DFT results

According to r²SCAN, Ir₂NiGe₄ (space group C2/m) has a unit cell volume (Z = 2) of 232.0 Å³ and a volume per atom of 16.57 Å³.
According to r²SCAN, Y₂HfN₃ (space group P3̄m1) has a unit cell volume of 80.51 Å³ and a number of formula units Z of 1.
At the r²SCAN level, ZnBe₂S₃ (space group P6₁) shows a unit cell volume (36 atoms) of 577.1 Å³.
According to PET-MAD-S 1.6 (machine-learned potential), GeSiO₄ (space group P2₁) has a unit cell volume of 174.2 Å³, a number of formula units Z of 2 and a volume per atom of 14.51 Å³.
According to GGA-PBEsol, TaTi₂Si₃C₆ (space group P3m1) has a unit cell volume (Z = 1) of 141.7 Å³.
At the GGA-PBEsol level, Cu3Ti (space group Pmmn) shows a unit cell volume (8 atoms) of 99.34 Å³ and a volume per atom of 12.42 Å³.
According to CHGNet 0.3.0 (machine-learned potential), tetragonal cesium superoxide has a unit cell volume of 153.2 Å³, a number of atoms in the cell of 6 and a volume per atom of 25.53 Å³.
According to r²SCAN, WNi₆Rh (space group I4/mmm) has a unit cell volume of 185.0 Å³, a number of formula units Z of 2 and a volume per atom of 11.56 Å³.
According to r²SCAN, CaAuAg₃ (space group I4mm) has a unit cell volume of 214.6 Å³, a number of formula units Z of 2 and a volume per atom of 21.46 Å³.
At the PET-OMAD-S (machine-learned potential) level, VMoN2 (space group P-6m2) shows a unit cell volume of 72.87 Å³ and a number of atoms in the cell of 8.
According to r²SCAN, cubic perovskite cesium cadmium fluoride has a unit cell volume (Z = 1) of 90.37 Å³ and a volume per atom of 18.07 Å³.
At the r²SCAN level, Ta₆CrRu (space group I4/mmm) shows a unit cell volume of 265.6 Å³ and a number of formula units Z of 2.